Calculated properties

Compound	Space group	expt.	Method	Result
aluminium oxychloride	Pmmn, no. 59	-	HSE06 hybrid DFT	electronic permittivity 2.91; refractive index 1.71; birefringence 0.127; reflectance below the gap 0.068; electronic polarisability 4.11 Å³ per formula unit
La2MgRhO6	P21/c	-	HSE06 hybrid DFT	electronic permittivity 5.23; refractive index 2.29; birefringence 0.091; reflectance below the gap 0.153; electronic polarisability 17.2 Å³ per formula unit
Hf3TiO8	I-42m, no. 121	-	HSE06 hybrid DFT	electronic permittivity 4.59; refractive index 2.14; birefringence 0.109; reflectance below the gap 0.132; electronic polarisability 17.0 Å³ per formula unit
1T-TiS2	P-3m1	electronic permittivity 13.7 (in the basal plane, infrared reflectivity), refractive index 3.79 (at 589 nm, only one index listed)	HSE06 hybrid DFT	electronic permittivity 11.9; refractive index 3.45; birefringence 1.320; reflectance below the gap 0.303; electronic polarisability 10.8 Å³ per formula unit
Na2MgSiO4	Pc	Na2MgSiO4 (isometric): refractive index 1.523 (at 589 nm)	HSE06 hybrid DFT	electronic permittivity 2.35; refractive index 1.53; birefringence 0.009; reflectance below the gap 0.044; electronic polarisability 7.46 Å³ per formula unit
Y2SiO4(CO3)	P-1, no. 2	refractive index 1.824 (iimoriite, at 589 nm, triclinic mineral)	r2SCAN meta-GGA	electronic permittivity 3.31; ionic permittivity 7.55; refractive index 1.82; birefringence 0.087; reflectance below the gap 0.084; electronic polarisability 13.0 Å³ per formula unit
MgAl2O4 spinel	Fd-3m	electronic permittivity 2.96 (square of refractive index)	r2SCAN+D3	electronic permittivity 2.90
Ni(SeO3)2	P21/c, no. 14	-	r2SCAN+U	electronic permittivity 6.22; ionic permittivity 3.94; refractive index 2.49; birefringence 0.344; reflectance below the gap 0.183; electronic polarisability 17.8 Å³ per formula unit